DFT results

formula	symmetry	theory	result
ZnS2	Pa-3	HSEsol	unit cell volume (Z = 4) 204.6 Å³; volume per atom 17.05 Å³
GaSc5N6	P-6m2, No. 187	LDA	unit cell volume (12 atoms) 149.4 Å³; volume per atom 12.45 Å³
TaNbO5	Pm, No. 6	PBE	unit cell volume (7 atoms) 98.72 Å³
SnSiC	P-3m1, No. 164	MS1	unit cell volume (Z = 2) 108.0 Å³; volume per atom 17.99 Å³